double perovskite barium indium niobate, holes | HSE06+SOC | Seebeck coefficient at 600 K and a carrier concentration of 1e+18 cm⁻³ 828 μV K⁻¹ | Seebeck coefficient at 600 K and a carrier concentration of 1e+19 cm⁻³ 630 μV K⁻¹ | Seebeck coefficient at 600 K and a carrier concentration of 1e+20 cm⁻³ 432 μV K⁻¹ | Seebeck coefficient at 600 K and a carrier concentration of 1e+21 cm⁻³ 238 μV K⁻¹
Rb2Mg(H2P2O7)2·2H2O (space group P-1), holes | r²SCAN+SOC (remark: The holes are so heavy that they may hop rather than move in bands, which the calculation assumes) | Seebeck coefficient at 600 K and a carrier concentration of 1e+18 cm⁻³ 818 μV K⁻¹ | Seebeck coefficient at 600 K and a carrier concentration of 1e+19 cm⁻³ 619 μV K⁻¹ | Seebeck coefficient at 600 K and a carrier concentration of 1e+20 cm⁻³ 421 μV K⁻¹ | Seebeck coefficient at 600 K and a carrier concentration of 1e+21 cm⁻³ 220 μV K⁻¹
LaPS (space group Pnma), holes | r²SCAN+SOC (remark: The undoped crystal's own electrons and holes change the coefficient by 10 μV/K or more up to 10¹⁹ per cm³ at 600 K and up to 10²⁰ at 900 K, and the second set's often at heavier doping and lower temperature too. Those values, of which some even have their sign reversed, hang on the gap, and on giving electrons and holes the same relaxation time. r2SCAN usually makes a gap too narrow. HSE06 gives these bands a gap of 0.73 eV) | Seebeck coefficient at 600 K and a carrier concentration of 1e+18 cm⁻³ -145 μV K⁻¹ | Seebeck coefficient at 600 K and a carrier concentration of 1e+19 cm⁻³ 462 μV K⁻¹ | Seebeck coefficient at 600 K and a carrier concentration of 1e+20 cm⁻³ 315 μV K⁻¹ | Seebeck coefficient at 600 K and a carrier concentration of 1e+21 cm⁻³ 126 μV K⁻¹
AuInGeS3 (space group Cmcm), electrons | HSE06+SOC | Seebeck coefficient at 600 K and a carrier concentration of 1e+18 cm⁻³ -496 μV K⁻¹ | Seebeck coefficient at 600 K and a carrier concentration of 1e+19 cm⁻³ -306 μV K⁻¹ | Seebeck coefficient at 600 K and a carrier concentration of 1e+20 cm⁻³ -149 μV K⁻¹ | Seebeck coefficient at 600 K and a carrier concentration of 1e+21 cm⁻³ -77 μV K⁻¹
Mg2AuAlSe4 (space group I-42m), electrons | r²SCAN+SOC | Seebeck coefficient at 600 K and a carrier concentration of 1e+18 cm⁻³ -365 μV K⁻¹ | Seebeck coefficient at 600 K and a carrier concentration of 1e+19 cm⁻³ -180 μV K⁻¹ | Seebeck coefficient at 600 K and a carrier concentration of 1e+20 cm⁻³ -57 μV K⁻¹
MgS2O7 (space group P-1), electrons | HSE06+SOC | Seebeck coefficient at 600 K and a carrier concentration of 1e+18 cm⁻³ -518 μV K⁻¹ | Seebeck coefficient at 600 K and a carrier concentration of 1e+19 cm⁻³ -321 μV K⁻¹ | Seebeck coefficient at 600 K and a carrier concentration of 1e+20 cm⁻³ -142 μV K⁻¹
CaBi2ZrO6 (space group R3), holes | r²SCAN+SOC (remark: The holes are so heavy that they may hop rather than move in bands, which the calculation assumes) | Seebeck coefficient at 600 K and a carrier concentration of 1e+18 cm⁻³ 828 μV K⁻¹ | Seebeck coefficient at 600 K and a carrier concentration of 1e+19 cm⁻³ 630 μV K⁻¹ | Seebeck coefficient at 600 K and a carrier concentration of 1e+20 cm⁻³ 431 μV K⁻¹ | Seebeck coefficient at 600 K and a carrier concentration of 1e+21 cm⁻³ 232 μV K⁻¹
BiCuO2 (space group C2/m), electrons | HSE06+SOC | Seebeck coefficient at 600 K and a carrier concentration of 1e+18 cm⁻³ -482 μV K⁻¹ | Seebeck coefficient at 600 K and a carrier concentration of 1e+19 cm⁻³ -286 μV K⁻¹ | Seebeck coefficient at 600 K and a carrier concentration of 1e+20 cm⁻³ -116 μV K⁻¹